DFT results

formula, space group, method, heat of formation [eV atom⁻¹]
ordered Zr0.5Ti0.5Si0.75Ge0.25Te, "Cc, no. 9", PBEsol, -0.77
Zr6GaSb, "Pm-3, no. 200", PET-OMat-S (machine-learned potential), -0.34